Computed values

formula & symmetry & system & method & remark & result \\
\hline
Na3BN2 & P21/c & - & r2SCAN+rVV10 & - & heat of formation -0.67 eV/atom \\
InGa3N4 & Cm & V on Ga's site, site 2a at 0.5 0 0.5 & r2SCAN with HSE06 band edges & - & photoluminescence linewidth at 300 K for recombination of a valence-band hole with the defect in charge state +1 0.49 eV \\
RbNa$_{2}$BO$_{3}$ & #59 & electrons as charge carriers & r2SCAN+SOC & - & Seebeck coefficient α for a doping density of 1e+18/cm³ at 600 K -486 uV/K; Seebeck coefficient α for a doping density of 1e+19/cm³ at 600 K -291 uV/K; Seebeck coefficient α for a doping density of 1e+20/cm³ at 600 K -119 uV/K \\
Rh$_{2}$TiIn & #225 & - & r2SCAN & - & position of the reflectivity dip 560 nm; reflectance at the dip 42 % \\
corundum-type In2O3 & R-3c & at 300 K & r2SCAN & - & percentage ratio of third-order to harmonic forces under classical thermal sampling 16; four-phonon share of heat-carrying phonon scattering in per cent 4; 100 × κ$_{C}$/(κ$_{P}$ + κ$_{C}$) 2 \\
TaVP$_{4}$ & #8 & - & r2SCAN & - & principal EFG component V$_{zz}$ at the Ta site -10.3 ×10²¹ V/m²; Ta quadrupolar asymmetry parameter η$_{Q}$ 0.84; magnitude of C$_{Q}$(Ta) 786 MHz; highest Ta NQR frequency 156 MHz; principal EFG component V$_{zz}$ at the V site 3.26 ×10²¹ V/m²; V quadrupolar asymmetry parameter η$_{Q}$ 0.88 \\
Na2Nb4O7(SeO3)4 & P-1 & - & r2SCAN & - & compression modulus 61 GPa \\
Ag8Se2S & Cm & - & r2SCAN & - & mean atoms-in-molecules (AIM) charge on Ag 0.22 e; mean atoms-in-molecules (AIM) charge on Se -0.54 e; mean atoms-in-molecules (AIM) charge on S -0.71 e \\
KSrBrI2 & Cmcm & - & HSE06 & - & cell length a 4.771 Å; lattice parameter b 15.57 Å; c-axis lattice parameter 11.27 Å \\
Sr$_{3}$Sc$_{2}$O$_{6}$ & #139 & electrons as charge carriers & r2SCAN+SOC & - & Seebeck coefficient α for a doping density of 1e+18/cm³ at 900 K -659 uV/K; Seebeck coefficient α for a doping density of 1e+19/cm³ at 900 K -461 uV/K; Seebeck coefficient α for a doping density of 1e+20/cm³ at 900 K -262 uV/K; Seebeck coefficient α for a doping density of 1e+21/cm³ at 900 K -77 uV/K \\
ordered Cs$_{0.75}$Rb$_{0.25}$Br & #139 & potassium substitutional on rubidium, 1 in 5 & MACE-MPA-0 (machine-learned potential) & - & energy of substitution 0.08 eV \\
tetragonal Ba$_{2}$HfS$_{4}$(001) on orthorhombic FeSe$_{2}$(010) & - & - & r2SCAN+rVV10 & - & ideal work of separation 0.58 J m-2; minimum interfacial distance 3.17 Å; interfacial dipole shift -1.17 eV \\
Ca$_{3}$Ta$_{2}$O$_{8}$ & #15 & - & r2SCAN & - & dimensionless Fröhlich hole–phonon coupling constant 6.52; average LO phonon energy 71 meV \\
Rb2Na3Br5 & C2/m & - & PET-OMat-S+D3(BJ) (machine-learned potential) & without LO-TO splitting & highest Γ-point phonon frequency 195 cm⁻¹ \\
BaPbSi$_{2}$O$_{6}$(110) & #63 & outermost layer Pb, subsurface 2 O & r2SCAN & - & perpendicular relaxation of the outermost lead atoms away from the slab's central plane -0.47 Å \\
GaBN$_{2}$ & #39 & - & LDA & - & CBM effective mass 0.67 mₑ \\